compound; space group; theory; result
tetragonal Zr₄Ta₂N₃; P4mm, No. 99; GGA-PBEsol; cell volume V (Z = 1) 129.2 Å³
rhombohedral CrMnTe₂; R3m, No. 160; BLYP; "volume of the conventional unit cell (hexagonal axes, 12 atoms) 402.7 Å³; volume per atom 33.56 Å³"